Computed values

At the r2SCAN+rVV10 with dielectric-dependent hybrid r2SCAN band edges level, the tetragonal cadmium tin phosphide (101)/tetragonal copper indium diselenide (101) heterojunction, coincidence cell 2 (remark: this method missed its lab check) shows a hole barrier from CdSnP2 into CuInSe2 of 0.26 eV and an electron barrier from CuInSe2 into CdSnP2 of 0.78 eV.

At the r²SCAN level, Y3ScZn4 [R-3m] shows an average volume per atom of 21.6 A^3/atom.

According to r²SCAN, a neutral N vacancy defect in Sr2GaPbN [P2_1/m] has a net moment change per monovacancy (ΔM_vac) of 0.00 μB.

According to r²SCAN, La2Pt6As [C2/m] has a 400–700 nm absorption cross section per volume of a sphere in water in the small-particle limit of 16 μm²/μm³ and a 700–1350 nm absorption cross section per volume of a sphere in water in the small-particle limit of 4.8 μm²/μm³.

According to r2SCAN with HSE06 band edges, a Be substitutional on B in CuBO2 [I-42d] (remark: further charges may be stable; Its formation energy is below zero at every Fermi level, so either the crystal takes up this defect in bulk, or a competing phase that would limit it isn't listed) has a (0/−) acceptor level above the valence band of 0.98 eV and a (0/−) acceptor level below the conduction band of 1.93 eV.

At the r²SCAN level, Mg2SnGeP4 [I-4] (remark: without LO-TO splitting) shows a highest phonon wavenumber at q = 0 (without LO–TO splitting) of 381 cm⁻¹.

According to r²SCAN, TaVNiIr [Pmmm] has a plasma frequency of 4.69 eV, a root-mean-square Fermi velocity of 4.58 ×10⁵ m/s, a ρλ of 10.9 ×10⁻¹⁶ Ω m², a minimum plasma energy ħω_p of 4.46 eV, an ωp,max of 4.97 eV and a ρ0λ along the best axis of 9.99 ×10⁻¹⁶ Ω m².

According to r²SCAN, Pd2Bi2Te [Cmc2_1] has a plasma frequency of 3.70 eV, a root-mean-square Fermi velocity of 5.68 ×10⁵ m/s, a ρλ of 21.5 ×10⁻¹⁶ Ω m², a minimum plasma energy ħω_p of 2.57 eV, an ωp,max of 4.28 eV and a ρ0λ along the best axis of 16.2 ×10⁻¹⁶ Ω m².

At the r2SCAN+rVV10 level, C16H11MnMoO9S2 [P-1] shows an E_f of -0.42 eV/atom.

According to r2SCAN+rVV10, NaAgSnCl4 [Imma] has a valence-band separation Ev1 − Ev2 of 0.00 eV.

At the r2SCAN+rVV10 level, AgMgInSe3 [Cm] shows a shortest Mg–Se distance of 2.53 Å, a shortest In–Se distance of 2.54 Å and a shortest Ag–Se distance of 2.63 Å.

According to HSE06 + spin-orbit coupling, ZnGaAlTe4 [I-4] has a thermoelectric power of the undoped crystal parallel to the a axis at 900 K of -100 uV/K and a Seebeck coefficient Sc of the undoped material at 900 K of 29 uV/K.

At the r²SCAN level, a (01-12)-oriented Zr3TiZn8 surface [R3m] (outermost layer 2 Zr, subsurface 2 Zn and, on the other side, outermost layer 6 Zn, subsurface ZrTi) shows a surface energy γ̄ (mean of top and bottom surfaces) of 1.70 J/m^2 and a directionally averaged mean tensile surface stress f of 1.7 N/m.

According to r²SCAN, a (100)-oriented ZrTiAs2Te2 surface [Imm2] (slab thickness = 7.2 Å) (remark: doubtful: it includes the strain energy of another functional's geometry) has a surface energy γ of 1.03 J/m^2.

According to r2SCAN shifted to the HSE06 gap, Sr2ZnN2 [I4/mmm] has a calculated onset–gap separation (E_onset − E_gap) of 0.57 eV, an absorption threshold for vertical transitions at α = 10 μm⁻¹ of 2.59 eV, an α_direct at λ = 589 nm of 0.041 per μm and an ideal solar cell efficiency for a 0.5 μm thick absorber with direct absorption only of 12.8 %.

At the r²SCAN level, La2CoNi3As4 [P-4m2] shows a N(EF) of 0.26 per eV per atom.

According to r²SCAN, CoNi9 [Cmc2_1] has a density ρ of 9.19 g/cm³, a formation energy ΔEcp relative to the most competing phases of 39 meV atom⁻¹, a cohesive energy of the solid of 4.63 eV/atom and a density of states at the Fermi level of 1.13 per eV per atom.

According to r²SCAN, SrSeO3 [P2_1/m] has an E_f of -2.05 eV/atom. In experiments on SrSeO3 (phase not stated), the formation enthalpy is -250.4 kcal/mol (298 K).

At the rSCAN level, CdZn3STe3 [Amm2] shows an electron effective mass of 0.14 m₀.

At the r2SCAN + spin-orbit coupling level, Sc2Co3Ni [R-3m] shows a magnetic polarization J (spin only) of 0.45 T.

At the r²SCAN level, KClO3 [Pnma] shows an electron effective mass of 3.30 m₀.

At the r2SCAN+rVV10 level, C13H16N2O2S [P-1] shows an average C Bader charge of 0.26 e, an average H Bader charge of 0.11 e, an average O Bader charge of -1.22 e, an average N Bader charge of -1.33 e and an average S Bader charge of 0.04 e.

At the r2SCAN+rVV10 level, BaInTe2 [P2_1/c] shows a plasma frequency of 1.58 eV, a root-mean-square Fermi velocity of 5.44 ×10⁵ m/s, a ρλ of 118 ×10⁻¹⁶ Ω m², a minimum plasma energy ħω_p of 0.33 eV, an ωp,max of 2.66 eV and a ρ0λ along the best axis of 43.2 ×10⁻¹⁶ Ω m².

At the r2SCAN+rVV10 level, CeTeSe [Immm] shows a (ρλ)_max (worst transport axis) of 388 ×10⁻¹⁶ Ω m² and a current spin polarization of -55 %.

At the r2SCAN+rVV10 level, KPrTe4 [P4/nbm] shows a vibrational Helmholtz free energy at 50 K of 17 meV atom⁻¹, a vibrational Helmholtz free energy at 100 K of 9 meV atom⁻¹, a vibrational Helmholtz free energy at 200 K of -22 meV atom⁻¹, a vibrational Helmholtz free energy at 298 K of -65 meV atom⁻¹, a vibrational Helmholtz free energy at 600 K of -240 meV atom⁻¹ and a vibrational Helmholtz free energy at 1000 K of -532 meV atom⁻¹.

According to r²SCAN, Rh substituting for Co in CaCoSi [P4/nmm] (1 in 8) has a density of states N(E) averaged over approximately EF ± 0.4 eV of 0.530 states/eV per atom.

At the HSE06 level, a (001)-oriented anti-K2NiF4-type K4OBr2 surface (outermost layer K, subsurface Br, from the bulk band edges) shows a surface ionization potential of 3.28 eV.

At the r2SCAN+rVV10 level, Cs2Y2Te3Se [P3m1] shows an average volume per atom of 36.9 A^3/atom.

According to r2SCAN with HSE06 band edges, zinc sulfide (110) with a vanadium overlayer (remark: this method failed a lab check: a barrier's change between two contacts on one III–V crystal; this method failed a lab check: a barrier's change between two nitrides or other such compounds on Si or Ge) has a φBn of 0.887 eV and a φBp of 2.47 eV.

At the r2SCAN + spin-orbit coupling level, mobile electrons in BaSi(AsO4)2 [C2/m] shows a maximum power factor divided by relaxation time at 300 K of 2.9 ×10¹⁰ W/(m K² s), a maximum power factor divided by relaxation time at 600 K of 7.9 ×10¹⁰ W/(m K² s) and a maximum power factor divided by relaxation time at 900 K of 14 ×10¹⁰ W/(m K² s).

According to HSE06, Ca3Mg3La4 [P2/m] (remark: doubtful: the cell and its end members may not have kept one structure) has a mixing enthalpy with respect to R-3m Ca3La2 and R-3m Mg3La2 of -61.65 meV atom⁻¹.

According to OFR2, L10 VIr [P4/mmm] (under biaxial strain of -0.5% in the (100) plane) has a density of states N(E) averaged over approximately EF ± 0.2 eV of 1.059 states/eV per atom, a Fermi-surface average of vF of 4.457 10⁵ m/s, a strain energy Es of 1.376 meV atom⁻¹ and a ⟨σ∥⟩ (tension positive) of -3.022 GPa.